First-principles data

[r2SCAN meta-GGA] Ti4Eu3NaO12 (space group #6): calculated E_g (insulating spin channel) = 2.82 eV